{"formula": "B2O7Rb2U", "sg": "#15", "xc": "r²SCAN", "zz component of the Rb electric-field-gradient tensor in its principal axis system [×10²¹ V/m²]": 3.74, "quadrupole asymmetry parameter for rubidium": 0.53, "magnitude of the Rb quadrupole coupling constant [MHz]": 12.1, "highest nuclear quadrupole resonance frequency of rubidium [MHz]": 6.32, "zz component of the U electric-field-gradient tensor in its principal axis system [×10²¹ V/m²]": 82.6, "quadrupole asymmetry parameter for uranium": 0.03}
{"formula": "FeIr3", "sg": "#59", "xc": "r²SCAN", "zz component of the Fe electric-field-gradient tensor in its principal axis system [×10²¹ V/m²]": -0.74, "quadrupole asymmetry parameter for iron": 0.81}
{"formula": "CaMg6Si2", "sg": "P4/mmm", "xc": "r²SCAN", "zz component of the Ca electric-field-gradient tensor in its principal axis system [×10²¹ V/m²]": 0.19, "quadrupole asymmetry parameter for calcium": 0.00, "magnitude of the Ca quadrupole coupling constant [MHz]": 0.183, "highest nuclear quadrupole resonance frequency of calcium [MHz]": 0.039, "zz component of the Si electric-field-gradient tensor in its principal axis system [×10²¹ V/m²]": 1.83, "quadrupole asymmetry parameter for silicon": 0.00}
{"formula": "Ca2Ir5SnSi2", "sg": "P4/mbm", "xc": "r²SCAN", "zz component of the Ca electric-field-gradient tensor in its principal axis system [×10²¹ V/m²]": -1.55, "quadrupole asymmetry parameter for calcium": 0.03, "magnitude of the Ca quadrupole coupling constant [MHz]": 1.53, "highest nuclear quadrupole resonance frequency of calcium [MHz]": 0.327, "zz component of the Sn electric-field-gradient tensor in its principal axis system [×10²¹ V/m²]": 9.04, "quadrupole asymmetry parameter for tin": 0.00}